Compound & Symmetry & Method & Remark & Result \\
\hline
cubic BaIrP & P2_13 & r2SCAN with spin–orbit coupling & The undoped crystal's own electrons and holes change the coefficient by 10 μV/K or more up to 10²¹ per cm³ at 300 K, up to 10²¹ at 600 K and up to 10²¹ at 900 K, and the second set's often at heavier doping and lower temperature too. Those values, of which some even have their sign reversed, hang on the overlap, and on giving electrons and holes the same relaxation time. r2SCAN can close a real gap. HSE06 gives these bands no gap & intrinsic σ/τ at 300 K 98 ×10¹⁸ per Ω m s; intrinsic σ/τ at 600 K 99 ×10¹⁸ per Ω m s; intrinsic σ/τ at 900 K 100 ×10¹⁸ per Ω m s \\
orthorhombic Sr3Au9Sn2 & Immm & r²SCAN & - & NN Au–Au separation 2.72 Å; Au–Sn nearest-neighbor distance 2.80 Å; Sr–Au nearest-neighbor distance 3.27 Å \\
monoclinic C6H6IN & P2_1/m & vdW-DF2 & doubtful: it includes the strain energy of another functional's geometry & formation energy per atom -0.12 eV/atom \\
Hf4CN & Cmmm & GGA-PBEsol & - & aggregate compressional wave velocity VP 5.062 km s⁻¹; polycrystalline shear wave velocity 2.840 km s⁻¹; θD from elastic constants 377.2 K \\